DFT results

Within PET-MAD-S 1.6 (machine-learned potential), CsKTaBr4I2 (space group I-4m2) (remark: doubtful: the cell and its end members may not have kept one structure) is found to have a Cs2TaBr4I2–K2TaBr4I2 mixing energy (I4/mmm endmembers as reference) of 3.560 meV atom⁻¹.